Computed values

Crystal, Space group, Method, Remark, Result
SrIrSi, P4/nmm, MACE-MPA-0 (machine-learned potential), doubtful: it relaxed to a cell whose proportions differ from the given one's by over 8%, volume of the unit cell (Z = 2) 140.1 Å³
gamma-lead(II) orthovanadate, -, DFT (r2SCAN), -, "cell volume (hexagonal axes, Z = 3) 566.3 Å³; volume per atom 14.52 Å³"
Ga₂AlN₃, Cmc2₁, PET-OMAD-S (machine-learned potential), -, conventional cell volume (Z = 4) 265.8 Å³; volume per atom 11.07 Å³
SnPb₂CdTe₄, P2/m, DFT-PBEsol, -, unit-cell volume 249.0 Å³; number of atoms in the cell 8; volume per atom 31.12 Å³
h-boron nitride, -, DFT (LDA), -, volume of the conventional unit cell (4 atoms) 34.84 Å³
Be₂MgN₂, P-3m1, DFT (r2SCAN), -, volume of the conventional unit cell (Z = 1) 37.85 Å³
TiHfN₂, P4/mmm, DFT (r2SCAN), -, volume of the conventional unit cell 42.68 Å³; number of formula units Z 1
K3CdB5O10, P21/c, vdW-DF-cx, -, unit-cell volume 1041 Å³; number of atoms in the cell 76